Calculated properties

Compound & Symmetry & Functional & Calculated min. direct gap minus E$_{g}$ (TASK mGGA) [eV] \\
\hline
β-GaS & - & TASK & 0.50 \\
RaSc$_{2}$O$_{4}$ & Pnma, No. 62 & TASK & 0.00 \\
TiSn$_{2}$O$_{6}$ & P4$_{2}$/mnm, No. 136 & TASK & 0.00 \\